DFT-r2SCAN gives Zr2SiSb3 in P21/m a mean ε2 of the transitions between bands from 800 to 2500 nm of 18.8, a mean absorption of a small sphere in water from 700 to 1350 nm of 3.7 μm² per μm³ and a mean absorption of a small sphere in water from 400 to 700 nm of 8.4 μm² per μm³. DFT-r2SCAN gives Re2MoTi in I4/mmm a mean ε2 of the transitions between bands from 800 to 2500 nm of 56.9, a mean absorption of a small sphere in water from 700 to 1350 nm of 2.9 μm² per μm³ and a mean absorption of a small sphere in water from 400 to 700 nm of 9.1 μm² per μm³.